Computed values

With DFT-PBEsol, we obtain for Cd1 Pb1 Sn2 Te4 (P2/m, #10) a unit-cell volume (Z = 1) of 244.9 Å³.